Calculations on Ag2BiO3 [Pnn2] with r2SCAN yield a total spin moment of 0.00 μB per formula unit.

Calculations on NH4FePO4·H2O [Pc] with r²SCAN+U+rVV10 yield a total magnetic moment per formula unit of 0.00 μB.

Calculations on hafnium monoboride (HfB) [Cmcm] with r2SCAN yield a net moment per formula unit of 0.00 μB.

With r2SCAN, we obtain for ThCoP [I41md] a magnetic moment of 0.00 μB/formula unit.

Calculations on L12 TiCo3 [Pm-3m] with PBEsol yield a total magnetic moment of 2.37 μB per formula unit.

Calculations on Cs3Li2InSn3 [Pnma] with r2SCAN yield a total magnetic moment per formula unit of 0.00 μB.

Calculations on potassium difluoroiodate (KIO2F2) [P-4] with r2SCAN yield a net magnetic moment per formula unit of 0.00 μB.

Calculations on NbB4 [C2/m] with PBE yield a net moment of 0.00 μB per formula unit.

With r2SCAN, we obtain for RbAg2Te2 [I4/mmm] a net moment of 0.00 μB/formula unit.

Calculations on LiAlF4 [P21/c] with r2SCAN yield a total spin moment of 0.00 μB per formula unit.

Calculations on FeC2N2S2 [C2/m] with rev-vdW-DF2 (remark: other calculations of this phase find no net moment) yield a total magnetic moment per formula unit of 4.00 μB.

Calculations on PdAlGe [F-43m] with r2SCAN yield a magnetic moment per formula unit of 0.00 μB.

Calculations on CsAu3Se2 [P-3m1] with rev-vdW-DF2 yield a net magnetic moment of 0.00 μB/formula unit.

Calculations on Ba3Yb2O5Te [P4/mmm] with r2SCAN yield a total magnetic moment of 0.00 μB per formula unit.

With r2SCAN, we obtain for wadeite-type Rb2HfSi3O9 a total spin moment of 0.00 μB per formula unit.

Calculations on Ti2Os3Si [P63/mmc] with r2SCAN yield a total spin moment per formula unit of 0.00 μB.